DFT results

formula  space group  system  theory  result
Cs1 Lu1 S2  #166  at 600 K  r²SCAN+rVV10  cubic forces at classical thermal displacements percent of harmonic 28; four phonon percent of heat carrying phonons scattering 21; tunnelling percent of conductivity 5
B1 K1 Na2 O3  #59  at 300 K  r2SCAN  cubic forces at classical thermal displacements percent of harmonic 16
double perovskite La₂MgSnO₆  -  at 600 K  r2SCAN  cubic forces at classical thermal displacements percent of harmonic 21; four phonon percent of heat carrying phonons scattering 9; tunnelling percent of conductivity 23
O11 Ti4 Y2  #15  at 600 K  r2SCAN  cubic forces at classical thermal displacements percent of harmonic 20; four phonon percent of heat carrying phonons scattering 21; tunnelling percent of conductivity 59